Simulation summary

Task: estimate the r2SCAN+rVV10 result for amorphous Si71B23N6 at 2.301 g/cm³ (remark: a learned potential made the glass).
Answer: elastic modulus 123 GPa, mean number of nearest neighbours 4.10, bond length (mean) 2.162 Å, formation energy 0.219 eV/atom and pressure -2.2 GPa

Task: estimate the PBEsol+U result for NbCa6O8 (Fm-3m, no. 225).
Answer: frequency ω of the strongest infrared-active mode 292 cm⁻¹, IR intensity of the most intense mode 5873 km/mol, sum of infrared (IR) band intensities 10887 km/mol and highest polar LO phonon frequency 583 cm⁻¹

Task: estimate the r2SCAN+rVV10 result for SnIn3Pt3PdTi4Li3 (R3m, no. 160).
Answer: theoretical band gap Eg 0.90 eV

Q: What does r2SCAN+rVV10 with HSE06 band edges give for interstitial Te in HgCd7Te8 (F-43m)?
A: The (2+/+) charge transition level above the VBM is 0.19 eV, the (2+/+) charge transition level below the CBM is 1.08 eV, the (+/0) charge transition level above the VBM is 0.31 eV and the (+/0) charge transition level below the CBM is 0.97 eV.

Q: What does r2SCAN give for NpCa2SrN4 (Imma, no. 74)?
A: The magnetic moment per atom is 0.00 μ_B/atom.

Task: estimate the r2SCAN+U result for Ga2CoTeO8 (Cmmm, no. 65).
Answer: modulus of elasticity in shear 111 GPa, Young's modulus E 282 GPa, Poisson ratio 0.27, calculated density 6.27 g/cc, bulk modulus −V(∂P/∂V) 196 GPa and universal anisotropy factor AU 1.6

Q: What does r2SCAN give for Na2SiO3 (Cmc2_1, no. 36)?
A: The modulus of elasticity in shear is 37.5 GPa, the Young's modulus E is 95.2 GPa, the Poisson ratio is 0.27, the calculated density is 2.65 g/cc, the bulk modulus −V(∂P/∂V) is 68.7 GPa and the universal anisotropy factor AU is 0.68.
Experimentally, it has a density of 2.61 g/cm³ (298 K).

Q: What does r2SCAN+rVV10 give for SrCaPtAl (R3m)?
A: The unscreened plasma energy of the conduction electrons is 4.16 eV, the smallest principal value of unscreened ħω_p is 3.55 eV, the lowest plasmon energy ħω_pl is 7.79 eV, the plasmonic quality factor −ε1/ε2 at 633 nm is 0.94, the absorptance averaged over the solar spectrum in the opaque limit is 35 % and the T_lum (film thickness 10 nm) is 52 %.

Task: estimate the r2SCAN result for Rb3AsO4 (Pnma, no. 62).
Answer: energy offset between the first and second valence bands 0.00 eV

Q: What does r2SCAN+U give for NiCuLa2O6 (R-3, no. 148)?
A: The mean atomic volume is 11.4 A^3/atom.

Q: What does r2SCAN give for La2Au3Al4Si2 (Cmmm)?
A: The λ_dip (reflectance) is 440 nm and the reflectance at the local minimum of the reflection spectrum is 43 %.

Q: What does PBE0 give for Al on Ga's site next to a vacancy of Ga in InGaZnO4 (P2/m) (an ordered alloy) (remark: Al_Ga–v_Ga can rearrange into a lower defect)?
A: The (2−/3−) charge transition level above the VBM is 2.05 eV.

Task: estimate the r2SCAN result for Ta3NiS6 (P6_322, no. 182).
Answer: log-log slope of magnetic moment versus volume 0.39 and bulk modulus −V(∂P/∂V) 88.4 GPa

Q: What does HSE06 give for RhNa4O4 (I4/m, no. 87)?
A: The theoretical band gap Eg is 2.47 eV.

Q: What does r2SCAN with spin–orbit coupling give for Rh5FeSc2B2 (P4/mbm, no. 127)?
A: The magnetization due to electron spin is 0.42 T.
When it is measured, the saturation moment per atom is 0.33 μB (ordered Ti3Co5B2 type, maximum measured value).

Task: estimate the r2SCAN with spin–orbit coupling result for C15H9BrN2O (P-1, no. 2).
Answer: spin-splitting energy ΔE (VB) 0.00 meV, linear spin-splitting coefficient for holes 0.00 eV Å, CB spin splitting 0.00 meV and CB spin-splitting coefficient α 0.00 eV Å

Task: estimate the rVV10 result for a neutral Sb-on-Te antisite defect (SbTe) (site 2 of 3) in SbGaTe3 (P-1, no. 2) (30-atom host supercell).
Answer: density of states N(E) averaged over approximately EF ± 0.4 eV 0.321 states/eV per atom

Q: What does Boltzmann equation in the hybrid HSE06 give for Gd2WO6 (P212121) (remark: without scattering by spins)?
A: The max-to-min anisotropy ratio of the phonon thermal conductivity at 300 K from HSE06 BTE calculations is 1.02, the HSE06 Boltzmann-transport lattice thermal conductivity κl along the poorest-conducting direction at 300 K is 2.95 W/m-K and the κl,avg (HSE06, T = 300 K) is 2.99 W/m-K.

Q: What does r2SCAN give for the 193Ir Mössbauer spectrum of Ir2FeLa2 (Immm, no. 71)?
A: The Ir isomer shift δ (vs. Ir metal) is 1.89 mm/s.

Task: estimate the r2SCAN+rVV10 result for Bi3Pd (Im-3, no. 204).
Answer: bulk modulus 69 GPa

Task: estimate the r2SCAN result for HfPdAu (I4mm).
Answer: unscreened plasma energy of the conduction electrons 4.58 eV, smallest principal value of unscreened ħω_p 4.02 eV, lowest plasmon energy ħω_pl 11.78 eV, interband transition threshold 0.58 eV, absorptance averaged over the solar spectrum in the opaque limit 56 % and T_lum (film thickness 10 nm) 33 %

Task: estimate the r2SCAN result for the (102) face of NbKF6 (P4_2/mcm, no. 132).
Answer: surface energy 0.13 J m-2

Task: estimate the r2SCAN result for Ag4Mg2YLa (R-3m, no. 166).
Answer: ΔEf -0.27 eV/atom

Q: What does r2SCAN give for Cu2SiS3 (Cmc2_1, no. 36)?
A: The temperature coefficient of the band gap at 300 K is -0.44 meV/K, the band gap ZPR is -119 meV, the vibrational correction to the energy gap at 300 K including zero-point motion is -197 meV, the Eg(300 K) − Eg(0 K) is -78 meV and the directionally averaged high-frequency permittivity is 7.80.